{"formula": "Ba2BiCoO6", "sg": "I4/mmm", "case": "(101) surface, ending in half a plane of Bi over BaO2", "xc": "r2SCAN", "outward relaxation of surface Bi atoms relative to the slab center [angstrom]": -0.02}